Calculations on Au1 Zn2 (Fm-3m) with DFT (PBEsol) yield a cell volume V (Z = 4) of 215.2 Å³. Calculations on Ca2 Li1 Mg3 Na2 P1 Sb2 Sr1 Te3 (Cm) with r2SCANh yield a cell volume V (Z = 2) of 852.6 Å³ and a volume per atom of 28.42 Å³. Calculations on B1 Br1 H5 P1 (Cmc2_1) with r2SCAN+rVV10 yield a cell volume V (32 atoms) of 443.2 Å³. With PET-MAD-S 1.6 (machine-learned potential), we obtain for MgHg2TeSSe (P21) a cell volume V (Z = 2) of 350.4 Å³. Calculations on Mo1 Ta5 (P-3m1) with HSEsol+SOC yield a cell volume V (Z = 1) of 103.4 Å³. Calculations on Al1 As2 Ga3 Sb2 (R3m) with SevenNet-0 (machine-learned potential) yield a cell volume V (hexagonal axes, 24 atoms) of 644.9 Å³. With DFT (r2SCAN), we obtain for Ca6Mg2N (Fm-3m) a cell volume V of 1098 Å³, a number of atoms in the cell of 36 and a volume per atom of 30.49 Å³. With DFT (r2SCAN), we obtain for Al3 As4 In1 (P-43m) a cell volume V of 193.1 Å³ and a number of atoms in the cell of 8. Calculations on CsBaAs (F-43m) with DFT (r2SCAN) yield a cell volume V of 537.1 Å³ and a number of formula units Z of 4. Calculations on Ba2 I6 Na1 Tl1 (R3) with DFT (r2SCAN) yield a cell volume V (hexagonal axes, Z = 3) of 1476 Å³. Calculations on Mg1 N2 Sr2 (I4/mmm) with DFT (r2SCAN) yield a cell volume V of 201.9 Å³ and a number of formula units Z of 2. Calculations on CdZn3S2Te2 (P-4m2) with Stillinger-Weber (force field) yield a cell volume V (8 atoms) of 200.5 Å³. With AM05, we obtain for La10 O1 Se14 (I4_1/acd) a cell volume V of 5200 Å³ and a number of atoms in the cell of 200. With DFT (r2SCAN), we obtain for Cu1 Pd2 Ta1 (P4/mmm) a cell volume V (4 atoms) of 58.72 Å³. Calculations on O1 Rb1 (Immm) with PBE+D3(BJ) yield a cell volume V of 178.2 Å³, a number of atoms in the cell of 8 and a volume per atom of 22.27 Å³. Calculations on Co1 Ir3 (I4/mmm) with hybrid DFT (HSE06) (remark: doubtful) yield a cell volume V (Z = 2) of 109.0 Å³.